Computed values

When a Mn4GaAl5(1 0 0) slab (#12) (film 5.9 angstroms in thickness) is calculated with DFT-HSE06, the net magnetization is 1.6 Bohr magnetons per atom.
When Fe3InO6 (#164) is calculated with r2SCAN+rVV10, the net magnetization is 0.0 Bohr magnetons per atom.
We ran DFT-r2SCAN on LaNi4Au (P-6m2) and found that its net magnetization is 0.2 Bohr magnetons per atom.
We ran DFT-PBEsol on HgRhF6 (#148) and found that its net magnetization is 0.1 Bohr magnetons per atom.
When K2Na(O2)2 (#72) is calculated with DFT-r2SCAN (remark: the magnetic order is undecided), the net magnetization is 0.1 Bohr magnetons per atom.
When C20H28CoNa2O26 (#2) is calculated with r2SCAN+U+rVV10, the net magnetization is 0.0 Bohr magnetons per atom.
When Sc5Sb (#65) is calculated with DFT-r2SCAN, the net magnetization is 0.6 Bohr magnetons per atom.
When NaLiIn2Te4 (#166) is calculated with r2SCAN+rVV10, the net magnetization is 0.0 Bohr magnetons per atom.
When SrSnN2 (#166) is calculated with r2SCAN+rVV10, the net magnetization is 0.0 Bohr magnetons per atom.
We ran r2SCAN+U on SrFeIrO6 (#149) and found that its net magnetization is 0.0 Bohr magnetons per atom.
We ran r2SCAN+U on Sr2UAmO6 (P21/c) and found that its net magnetization is 0.7 Bohr magnetons per atom.
We ran r2SCAN+rVV10 on K4Re2OCl10 (#139) and found that its net magnetization is 0.0 Bohr magnetons per atom.
We ran DFT-PBEsol on iron mononitride (FeN) (#216) (in the unit cell of ZnN) and found that its net magnetization is 0.0 Bohr magnetons per atom.
When Sr2ZrIrO6 (#12) is calculated with MS-B86bl, the net magnetization is 0.1 Bohr magnetons per atom.
When Ca2Ru3O8 (#12) is calculated with DFT-r2SCAN, the net magnetization is 0.0 Bohr magnetons per atom.
We ran DFT-PBEsol on Mn2Pt3Cu (#123) and found that its net magnetization is 0.0 Bohr magnetons per atom.